When platinum monogermanide (PtGe) (C2/m) (at a pressure of 2 GPa) is calculated with r²SCAN, the wavenumber of the lowest-lying optical phonon at the Brillouin zone centre (negative if imaginary) is 50.89 1/cm.